Simulation summary

Crystal  Symmetry  Theory  Remark  Formation energy [eV atom⁻¹]  observed
LaTiGe  P4/nmm  r2SCAN  -  -0.72  -
K2NiF4-type MgRb2F4  I4/mmm  r2SCAN0  -  -3.43  -
CdBiNa3O5  P-1  r2SCAN  -  -1.47  -
SrSnN  P4/nmm  PBEsol  -  -0.55  -
Au5Ba  P6/mmm  PBEsol  -  -0.44  -
ThRe2Ge2  I4/mmm  r2SCAN  -  -0.23  -
Sn4Ni4Zr3Hf  P-43m  PBEsol  -  -0.74  -
RuReCl6  P-31m  r2SCAN+rVV10  -  -0.82  -
Ba2YTaO6 (barium yttrium tantalate)  I4/m  PBEsol  -  -3.27  -
In2ZnBr4  P21  r2SCAN+rVV10  -  -0.85  -
AlScN2  R-3m  r2SCAN  -  -1.38  -
SnMnZr  P-62m  r2SCAN  -  -0.43  -
BaHI (barium hydride iodide)  P4/nmm  rev-vdW-DF2  -  -1.32  -
AlBiO3  P4mm  r2SCAN  -  -2.27  -
Nb3BS  Cmcm  r2SCAN+rVV10  -  -0.78  -
Y2Co17  R-3m  r2SCAN  -  -0.07  -
MnBa2As2  Ibam  PBE  -  -0.89  -
BaLa2S4  I-42d  r2SCAN+rVV10  -  -2.52  -
LaBaF5  R3m  r2SCAN  -  -4.32  -
Nb3Sr4NaO12  R-3  r2SCAN  -  -3.11  -
PbSiO3 (lead(II) metasilicate)  Pna21  PBE  -  -2.15  PbSiO3 (phase not stated): formation enthalpy = -1145.7 kJ/mol, or -2.3749 eV/atom (298 K)
CrWCl6  Cm  r2SCAN  -  -1.24  -
CuRb7F9  P4/mmm  r2SCAN  -  -2.72  -
Be7B26  P1  r2SCANh  -  -0.01  -
IrThAs  P63mc  PBE  -  -1.07  -
NbTaTi2C4  P4/mmm  r2SCAN  -  -0.93  -
GaPt2Mg2  Immm  PBE  -  -0.78  -
BaVO3F  Pnma  r2SCAN  -  -3.14  -
orthorhombic dicobalt carbide  -  PBE  -  0.20  formation enthalpy = 16.7 kJ/mol (298 K)
AgAuO  Cmme  AM05  doubtful: it relaxed to a cell whose proportions differ from the given one's by over 8%  0.04  -
Tl2LiBr6  P-1  r2SCAN+rVV10  -  -0.83  -
SiH3F (monofluorosilane)  P21/c  r2SCAN+D4  -  -0.82  -